According to PBEsol+SOC, InAgTe<sub>2</sub> [#160] (remark: doubtful: it includes the strain energy of another functional's geometry) has a total-energy difference E − E_I-42d of 48.91 meV per atom.